formula & symmetry & system & method & surface energy [J/m2] \\
\hline
Cs$_3$Zn$_3$BiP$_2$ & Cmcm & (100) surface & r²SCAN & 0.30 \\